Computed values

silver chromium selenide (AgCr2Se4) in Fd-3m, no. 227 by r²SCAN, with independent particles → film extinction coefficient at 365 nm 1.69, 365 nm refractive index (RI) of the film 2.87
rhodium tungsten oxide (RhWO4) in Cmmm, no. 65 by r²SCAN+U with the gap of HSE06, with independent particles → film extinction coefficient at 365 nm 1.15, 365 nm refractive index (RI) of the film 3.64